Simulation summary

Within r²SCAN, Mo15Se19 (space group R-3c) is found to have a mean Bader charge (Mo) of 0.84 e and a mean Bader charge (Se) of -0.66 e.
K4HfSe4 (space group P42/nmc) was studied in r2SCAN+rVV10, where its mean Bader charge (K) equals 0.81 e, its mean Bader charge (Hf) equals 1.93 e and its mean Bader charge (Se) equals -1.29 e.
AsSc$_{4}$Se$_{2}$Si (space group P2/m) was studied in r²SCAN, where its mean Bader charge (Sc) equals 1.64 e, its mean Bader charge (Si) equals -1.92 e, its mean Bader charge (As) equals -1.77 e and its mean Bader charge (Se) equals -1.42 e.
AsLaPt (space group P6$_{3}$/mmc) was studied in r²SCAN, where its mean Bader charge (La) equals 1.70 e, its mean Bader charge (Pt) equals -1.02 e and its mean Bader charge (As) equals -0.67 e.
Within r²SCAN, Ca$_{2}$Cu$_{9}$Y (space group R$\bar{3}$m) is found to have a mean Bader charge (Ca) of 1.29 e, a mean Bader charge (Y) of 1.72 e and a mean Bader charge (Cu) of -0.48 e.
Within r²SCAN, AlGaIrRu (space group F$\bar{4}$3m) is found to have a mean Bader charge (Ru) of -1.03 e, a mean Bader charge (Ir) of -1.89 e, a mean Bader charge (Ga) of 0.74 e and a mean Bader charge (Al) of 2.19 e.
Within r²SCAN, CHfSbZr (space group P$\bar{6}$m2) is found to have a mean Bader charge (Hf) of 1.72 e, a mean Bader charge (Zr) of 1.63 e, a mean Bader charge (C) of -2.24 e and a mean Bader charge (Sb) of -1.10 e.
Within r²SCAN, HfIrRh (space group P6$_{3}$/mmc) is found to have a mean Bader charge (Hf) of 1.81 e, a mean Bader charge (Rh) of -0.85 e and a mean Bader charge (Ir) of -0.96 e.
Within r²SCAN, GaPdSc$_{4}$ (space group Cm) is found to have a mean Bader charge (Sc) of 1.04 e, a mean Bader charge (Pd) of -2.34 e and a mean Bader charge (Ga) of -1.84 e.
SrC2 (space group C2/m) was studied in r²SCAN, where its mean Bader charge (Sr) equals 1.59 e and its mean Bader charge (C) equals -0.80 e.
Within r²SCAN, KLiS$_{3}$Ti (space group C2/c) is found to have a mean Bader charge (K) of 0.84 e, a mean Bader charge (Li) of 0.90 e, a mean Bader charge (Ti) of 1.84 e and a mean Bader charge (S) of -1.19 e.
Within r2SCAN+U, Cs2CeFe2O6 (space group R-3m) is found to have a mean Bader charge (Cs) of 0.85 e, a mean Bader charge (Ce) of 2.43 e, a mean Bader charge (Fe) of 1.68 e and a mean Bader charge (O) of -1.25 e.
Within r²SCAN, Pd$_{2}$TiZn (space group Fm$\bar{3}$m) is found to have a mean Bader charge (Ti) of 1.55 e, a mean Bader charge (Pd) of -0.91 e and a mean Bader charge (Zn) of 0.27 e.
Pt$_{4}$Rh$_{9}$Ti$_{11}$ (space group Cmmm) was studied in r²SCAN, where its mean Bader charge (Ti) equals 1.44 e, its mean Bader charge (Rh) equals -1.26 e and its mean Bader charge (Pt) equals -1.13 e.
Within r²SCAN, Tm2O3 (space group Ia-3) is found to have a mean Bader charge (Tm) of 2.17 e and a mean Bader charge (O) of -1.45 e.
Within r²SCAN, Ge$_{3}$Pt$_{4}$Sr$_{2}$Y (space group P$\bar{4}$m2) is found to have a mean Bader charge (Sr) of 1.41 e, a mean Bader charge (Y) of 1.65 e, a mean Bader charge (Pt) of -1.17 e and a mean Bader charge (Ge) of 0.07 e.
Within r2SCAN+U, CrNi$_{2}$O$_{24}$P$_{6}$Ti$_{3}$ (space group R3) is found to have a mean Bader charge (Ni) of 1.46 e, a mean Bader charge (Cr) of 2.01 e, a mean Bader charge (Ti) of 2.38 e, a mean Bader charge (P) of 3.91 e and a mean Bader charge (O) of -1.48 e.
AgCu$_{2}$Mg (space group Pmmn) was studied in r²SCAN, where its mean Bader charge (Mg) equals 1.59 e, its mean Bader charge (Cu) equals -0.42 e and its mean Bader charge (Ag) equals -0.75 e.
C$_{12}$H$_{14}$N$_{2}$NiO$_{4}$ (space group C2/c) was studied in r2SCAN+rVV10, where its mean Bader charge (N) equals -1.11 e, its mean Bader charge (H) equals 0.11 e, its mean Bader charge (Ni) equals 1.24 e, its mean Bader charge (C) equals 0.37 e and its mean Bader charge (O) equals -1.25 e.
Within r²SCAN, Na$_{2}$O$_{6}$OsTl$_{2}$ (space group C2/m) is found to have a mean Bader charge (Na) of 0.89 e, a mean Bader charge (Tl) of 0.85 e, a mean Bader charge (Os) of 2.84 e and a mean Bader charge (O) of -1.05 e.
BaP$_{2}$Pt$_{2}$ (space group I4/mmm) was studied in r²SCAN, where its mean Bader charge (Ba) equals 1.37 e, its mean Bader charge (Pt) equals -0.51 e and its mean Bader charge (P) equals -0.18 e.
Ca$_{2}$Ga$_{6}$Pd (space group C2/m) was studied in r²SCAN, where its mean Bader charge (Ca) equals 1.35 e, its mean Bader charge (Pd) equals -0.93 e and its mean Bader charge (Ga) equals -0.30 e.
Au$_{2}$SbSe (space group R$\bar{3}$m) was studied in r²SCAN, where its mean Bader charge (Au) equals -0.22 e, its mean Bader charge (Sb) equals 0.75 e and its mean Bader charge (Se) equals -0.31 e.
CoMn$_{3}$O$_{8}$ (space group P6$_{3}$mc) was studied in r2SCAN+U, where its mean Bader charge (Co) equals 1.70 e, its mean Bader charge (Mn) equals 2.00 e and its mean Bader charge (O) equals -0.96 e.